Computed values

Pt₂SrZn [#166]
functional: r2SCAN
E_above_hull: 0.0 meV atom⁻¹
atomization energy per atom: 4.52 eV/atom
total DOS at the Fermi energy: 0.33 per eV per atom
bare linear specific-heat coefficient γb: 3.08 mJ/(mol K²)
ρ: 11.88 g/cm³
ΔEf with SOC: -0.828 eV/atom

Cr3Pd12Al [P4/mmm]
functional: r2SCAN
E_above_hull: 12 meV atom⁻¹
atomization energy per atom: 4.22 eV/atom
total DOS at the Fermi energy: 1.17 per eV per atom
bare linear specific-heat coefficient γb: 44.0 mJ/(mol K²)
ρ: 10.32 g/cm³

Co₃Ho₂Si₅ [#15]
functional: r2SCAN
E_above_hull: 0.0 meV atom⁻¹
total DOS at the Fermi energy: 0.38 per eV per atom
bare linear specific-heat coefficient γb: 8.9 mJ/(mol K²)
ρ: 7.44 g/cm³
total magnetic moment without the 4f contribution: 0.69 μB per formula unit

Ca2Cu3Ga4Si [P-4m2]
functional: r2SCAN
E_above_hull: 59 meV atom⁻¹
atomization energy per atom: 3.54 eV/atom
total DOS at the Fermi energy: 0.35 per eV per atom
bare linear specific-heat coefficient γb: 8.2 mJ/(mol K²)
ρ: 5.50 g/cm³

CoRu2Al3 [P4/mmm]
functional: r2SCAN
E_above_hull: 22 meV atom⁻¹
atomization energy per atom: 5.33 eV/atom
total DOS at the Fermi energy: 0.63 per eV per atom
bare linear specific-heat coefficient γb: 8.94 mJ/(mol K²)
ρ: 7.44 g/cm³

AuBa₂CuN [#11]
functional: r2SCAN+rVV10
E_above_hull: 74 meV atom⁻¹
atomization energy per atom: 3.98 eV/atom
total DOS at the Fermi energy: 0.27 per eV per atom
bare linear specific-heat coefficient γb: 3.20 mJ/(mol K²)
ρ: 7.27 g/cm³
ΔEf with SOC: -0.540 eV/atom

Ca8Au2In [C2/m]
functional: r2SCAN
E_above_hull: 56 meV atom⁻¹
atomization energy per atom: 2.80 eV/atom
total DOS at the Fermi energy: 0.58 per eV per atom
bare linear specific-heat coefficient γb: 15.1 mJ/(mol K²)
ρ: 3.87 g/cm³
ΔEf with SOC: -0.462 eV/atom

CFe₄Ga₂Mn₂ [#123]
functional: r2SCAN
E_above_hull: 42 meV atom⁻¹
atomization energy per atom: 4.36 eV/atom
total DOS at the Fermi energy: 0.50 per eV per atom
bare linear specific-heat coefficient γb: 10.62 mJ/(mol K²)
ρ: 7.40 g/cm³